DFT results

r²SCAN+U gives FeVP₄O₁₄ (P1) a 24 component of the elastic stiffness tensor in Voigt notation of -4.5 GPa, a 25 component of the elastic stiffness tensor in Voigt notation of -1.5 GPa, a 26 component of the elastic stiffness tensor in Voigt notation of 20.3 GPa, a 34 component of the elastic stiffness tensor in Voigt notation of -5.0 GPa, a 35 component of the elastic stiffness tensor in Voigt notation of -4.2 GPa and a 36 component of the elastic stiffness tensor in Voigt notation of 29.4 GPa. r2SCAN gives Rh₆YSrB₄ (Pmmm) a 44 component of the elastic stiffness tensor in Voigt notation of 113 GPa, a 55 component of the elastic stiffness tensor in Voigt notation of 101 GPa and a 66 component of the elastic stiffness tensor in Voigt notation of 101 GPa. r²SCAN+rVV10 predicts that monoclinic SnCsCl₃ (P2₁/c) has a 44 component of the elastic stiffness tensor in Voigt notation of 7.4 GPa, a 55 component of the elastic stiffness tensor in Voigt notation of 4.2 GPa, a 66 component of the elastic stiffness tensor in Voigt notation of 4.2 GPa, a 15 component of the elastic stiffness tensor in Voigt notation of -0.8 GPa, a 25 component of the elastic stiffness tensor in Voigt notation of -0.3 GPa and a 35 component of the elastic stiffness tensor in Voigt notation of 1.9 GPa. r²SCAN+rVV10 predicts that Bi₃CeK₃Se₈ (R-3m) has a 11 component of the elastic stiffness tensor in Voigt notation of 69.1 GPa, a 12 component of the elastic stiffness tensor in Voigt notation of 19.9 GPa, a 13 component of the elastic stiffness tensor in Voigt notation of 18.9 GPa, a 33 component of the elastic stiffness tensor in Voigt notation of 43.5 GPa, a 44 component of the elastic stiffness tensor in Voigt notation of 18.8 GPa and a 14 component of the elastic stiffness tensor in Voigt notation of -8.5 GPa. r2SCAN gives GaPtLa (Pnma) a 11 component of the elastic stiffness tensor in Voigt notation of 127 GPa, a 12 component of the elastic stiffness tensor in Voigt notation of 71.8 GPa, a 13 component of the elastic stiffness tensor in Voigt notation of 78.2 GPa, a 22 component of the elastic stiffness tensor in Voigt notation of 154 GPa, a 23 component of the elastic stiffness tensor in Voigt notation of 102 GPa and a 33 component of the elastic stiffness tensor in Voigt notation of 129 GPa. r2SCAN predicts that Ti₃MnCu₂Se₈ (R-3m) has a 11 component of the elastic stiffness tensor in Voigt notation of 120 GPa, a 12 component of the elastic stiffness tensor in Voigt notation of 51.7 GPa, a 13 component of the elastic stiffness tensor in Voigt notation of 52.6 GPa, a 33 component of the elastic stiffness tensor in Voigt notation of 128 GPa, a 44 component of the elastic stiffness tensor in Voigt notation of 22.8 GPa and a 14 component of the elastic stiffness tensor in Voigt notation of 4.7 GPa. r2SCAN gives Ag₂SrBaSe₂F₂ (P4mm) a 11 component of the elastic stiffness tensor in Voigt notation of 103 GPa, a 12 component of the elastic stiffness tensor in Voigt notation of 31.1 GPa, a 13 component of the elastic stiffness tensor in Voigt notation of 43.0 GPa, a 33 component of the elastic stiffness tensor in Voigt notation of 66.9 GPa, a 44 component of the elastic stiffness tensor in Voigt notation of 30.0 GPa and a 66 component of the elastic stiffness tensor in Voigt notation of 22.6 GPa. r²SCAN+rVV10 predicts that C₉H₇AgBF₄N₇ (P2₁/m) has a 11 component of the elastic stiffness tensor in Voigt notation of 30.3 GPa, a 12 component of the elastic stiffness tensor in Voigt notation of 24.1 GPa, a 13 component of the elastic stiffness tensor in Voigt notation of 16.6 GPa, a 22 component of the elastic stiffness tensor in Voigt notation of 56.7 GPa, a 23 component of the elastic stiffness tensor in Voigt notation of 11.3 GPa and a 33 component of the elastic stiffness tensor in Voigt notation of 26.3 GPa.